Computed values

RPBE gives HfGe [F4̄3m, #216] a volume of the unit cell of 232.9 Å³ and a number of atoms in the cell of 8.

DFT (LDA) predicts that SnPbSSe [R3m, #160] has a cell volume (hexagonal axes, 12 atoms) of 300.7 Å³.

r2SCAN+rVV10 gives ReGaI₆ [P1̄, #2] a unit cell volume (Z = 6) of 1974 Å³ and a volume per atom of 41.12 Å³.

r2SCAN+rVV10 predicts that NiSO₃·5H₂O [P1, #1] has a volume of the unit cell (20 atoms) of 158.8 Å³.

HSE06+D3 gives GeH₃Cl (monochlorogermane) [Cmc2₁, #36] a unit cell volume (20 atoms) of 339.5 Å³.

r2SCAN+rVV10 predicts that NiTh₂La [Pnma, #62] has a volume of the conventional unit cell (Z = 4) of 438.4 Å³.

DFT-r2SCAN predicts that AlCuRh₂ [Pmm2, #25] has a volume of the unit cell (4 atoms) of 52.92 Å³.

DFT-PBEsol predicts that MoLaNaO₅ [P4/nmm, #129] has a volume of the unit cell of 251.9 Å³ and a number of atoms in the cell of 16.

MACE-MPA-0 (machine-learned potential) predicts that Hf₂V₂C₃ [R3m, #160] has a cell volume (hexagonal axes) of 249.9 Å³, a number of formula units Z of 3 and a volume per atom of 11.90 Å³.

PET-OMat-S (machine-learned potential) predicts that SrAl2S4 [I422] has a unit cell volume of 336.5 Å³ and a number of formula units Z of 2.

B1WC predicts that AlAuSe₂ [R3̄m, #166] has a volume of the conventional unit cell (hexagonal axes) of 268.0 Å³ and a number of atoms in the cell of 12.

DFT-r2SCAN gives CrPaO5 [C2] a unit cell volume (Z = 4) of 357.8 Å³.

DFT-r2SCAN predicts that TmSc(BO3)2 [R-3] has a volume of the conventional unit cell (hexagonal axes) of 319.2 Å³, a number of atoms in the cell of 30 and a volume per atom of 10.64 Å³.

PBE+U gives RbKMnF4 [P4/mmm] a cell volume V of 251.9 Å³ and a number of formula units Z of 2.

vdW-DF-cx gives AgCrTe2 [P-3m1] a unit cell volume of 92.34 Å³ and a number of formula units Z of 1.

PET-OMAD-S (machine-learned potential) predicts that TiO₂ (titanium(IV) oxide) [P6₂22, #180] has a unit cell volume (Z = 3) of 176.4 Å³.

MEAM (force field) gives Fe₃Mn₂ [C2/m, #12] a cell volume of 119.5 Å³ and a number of atoms in the cell of 10.

DFT-r2SCAN predicts that FeSi-type ruthenium monosilicide [P2₁3, #198] has a volume of the conventional unit cell of 104.1 Å³, a number of formula units Z of 4 and a volume per atom of 13.02 Å³.

DFT-r2SCAN predicts that RuTi₆TeSe [P6̄, #174] has a volume of the conventional unit cell (9 atoms) of 152.3 Å³.

DFT-r2SCAN gives GaZn₂CuTe₄ [Pmn2₁, #31] a unit cell volume (16 atoms) of 447.0 Å³ and a volume per atom of 27.94 Å³.

DFT-r2SCAN gives AlCaGeH [P4/nmm, #129] a volume of the unit cell (8 atoms) of 138.7 Å³.

PET-MAD-S 1.6 (machine-learned potential) gives Cd2Zn4S2TeSe3 [Cm] a conventional cell volume of 587.7 Å³ and a number of atoms in the cell of 24.

DFT-PBEsol predicts that bcc elemental barium has a cell volume (2 atoms) of 116.1 Å³.

r2SCAN+rVV10 gives K₂MgSe₂O₆ [R3̄m, #166] a unit cell volume (hexagonal axes) of 480.8 Å³, a number of atoms in the cell of 33 and a volume per atom of 14.57 Å³.